crystal, space group, theory, remark, result
Ge1 Ir7, Fm-3m, SevenNet-l3i5 (machine-learned potential), -, G_VRH 102.2 GPa; modulus of elasticity (Hill average) 278.3 GPa; elastic tensor component C11 425.0 GPa; elastic tensor component C12 291.2 GPa; elastic tensor component C44 135.8 GPa; VRH Poisson's ratio 0.362
Al2 Ni5 Pt3, Pm, PET-OMat-S (machine-learned potential), -, G_VRH 63.30 GPa; modulus of elasticity (Hill average) 171.4 GPa; highest zone-center phonon frequency of the computed cell 320.5 cm^-1; energy relative to the composition-weighted average of Ni4Al and Pt4Al in their I4/m forms -57.35 meV/atom; VRH Poisson's ratio 0.354; polycrystalline longitudinal elastic wave velocity vl 4.813 km/s
Ag5 Ir1, Cmmm, PET-OMat-S (machine-learned potential), -, G_VRH 30.63 GPa; modulus of elasticity (Hill average) 84.26 GPa; VRH Poisson's ratio 0.375; polycrystalline longitudinal elastic wave velocity vl 3.601 km/s; transverse wave speed cT in a polycrystalline solid 1.608 km/s; Debye temperature (elastic) 209.7 K
Mo2RhC, P63/mmc, MACE-MPA-0 (machine-learned potential), -, G_VRH 83.82 GPa; modulus of elasticity (Hill average) 221.3 GPa; elastic tensor component C11 280.8 GPa; elastic tensor component C12 124.9 GPa; elastic tensor component C13 183.8 GPa; elastic tensor component C33 340.1 GPa
Mn1 Mo1 Ni1 Pt1, Pmmm, MACE-MPA-0 (machine-learned potential), -, G_VRH 104.4 GPa; modulus of elasticity (Hill average) 267.6 GPa; VRH Poisson's ratio 0.281; polycrystalline longitudinal elastic wave velocity vl 5.262 km/s; transverse wave speed cT in a polycrystalline solid 2.902 km/s; Debye temperature (elastic) 403.8 K
Sb2 Se1 Te2, P21/m, PET-MAD-S 1.6+D3(BJ) (machine-learned potential), -, G_VRH 16.83 GPa; modulus of elasticity (Hill average) 42.08 GPa; VRH Poisson's ratio 0.250
Na2 S1 Se5 Tl2, Cm, PET-MAD-S 1.6 (machine-learned potential), doubtful: it relaxed to a cell whose proportions differ from the given one's by over 8%, G_VRH 9.59 GPa; modulus of elasticity (Hill average) 24.49 GPa; highest zone-center phonon frequency of the computed cell 338.6 cm^-1; VRH Poisson's ratio 0.276; polycrystalline longitudinal elastic wave velocity vl 2.478 km/s; transverse wave speed cT in a polycrystalline solid 1.378 km/s
Bi1 Cs1 Na2, Fm-3m, PBEsol+D3, -, G_VRH 10.51 GPa; modulus of elasticity (Hill average) 26.25 GPa; elastic tensor component C11 36.49 GPa; elastic tensor component C12 7.86 GPa; elastic tensor component C44 8.53 GPa
Ag2 Au1 Pd5, P2/m, PET-OMat-S (machine-learned potential), -, G_VRH 45.03 GPa; modulus of elasticity (Hill average) 122.1 GPa; VRH Poisson's ratio 0.356; polycrystalline longitudinal elastic wave velocity vl 4.072 km/s; transverse wave speed cT in a polycrystalline solid 1.926 km/s; Debye temperature (elastic) 255.2 K
Ge1 Pb7 Y4, Cm, MACE-MPA-0 (machine-learned potential), -, G_VRH 24.95 GPa; modulus of elasticity (Hill average) 64.47 GPa; highest zone-center phonon frequency of the computed cell 138.9 cm^-1; energy relative to the composition-weighted average of YGe2 and YPb2 in their Cmcm forms 45.75 meV/atom; VRH Poisson's ratio 0.292; polycrystalline longitudinal elastic wave velocity vl 3.037 km/s
Ag1 C1 N1 Te1, Pnnm, PET-OMat-S (machine-learned potential), -, G_VRH 6.91 GPa; modulus of elasticity (Hill average) 16.01 GPa; VRH Poisson's ratio 0.158; polycrystalline longitudinal elastic wave velocity vl 2.119 km/s; transverse wave speed cT in a polycrystalline solid 1.350 km/s; Debye temperature (elastic) 144.4 K
Ba1 Bi1 O6 Pt1, P312, MACE-MPA-0 (machine-learned potential), -, G_VRH 26.91 GPa; modulus of elasticity (Hill average) 71.87 GPa; elastic tensor component C11 137.3 GPa; elastic tensor component C12 78.71 GPa; elastic tensor component C13 41.87 GPa; elastic tensor component C33 88.42 GPa
Ge1 Ir1, P63/mmc, PET-OMAD-S (machine-learned potential), -, G_VRH 55.67 GPa; modulus of elasticity (Hill average) 152.8 GPa; elastic tensor component C11 219.9 GPa; elastic tensor component C12 185.4 GPa; elastic tensor component C13 148.4 GPa; elastic tensor component C33 426.1 GPa
As1 P2 Sb3 Sr2, P1, PET-OMat-S (machine-learned potential), -, G_VRH 16.37 GPa; modulus of elasticity (Hill average) 42.46 GPa; VRH Poisson's ratio 0.297; polycrystalline longitudinal elastic wave velocity vl 3.430 km/s; transverse wave speed cT in a polycrystalline solid 1.843 km/s; Debye temperature (elastic) 199.0 K
Ge1 Na2 Sn1 Zn2, P-6m2, PET-OMat-S (machine-learned potential), -, G_VRH 20.12 GPa; modulus of elasticity (Hill average) 50.86 GPa; elastic tensor component C11 85.19 GPa; elastic tensor component C12 21.30 GPa; elastic tensor component C13 24.78 GPa; elastic tensor component C33 36.50 GPa
Co1 Fe1 Pt1, Pnma, EAM (force field), -, G_VRH 46.97 GPa; modulus of elasticity (Hill average) 131.2 GPa; VRH Poisson's ratio 0.397; polycrystalline longitudinal elastic wave velocity vl 4.370 km/s; transverse wave speed cT in a polycrystalline solid 1.808 km/s; Debye temperature (elastic) 266.5 K